First-principles data

1. Li3FeIn2O6 [C2/m]: r²SCAN+U conduction-band effective mass 5.60 m_0
2. MoO4Zn2 [C2/c]: DFT (PBEsol) (remark: doubtful) conduction-band effective mass 0.43 m_0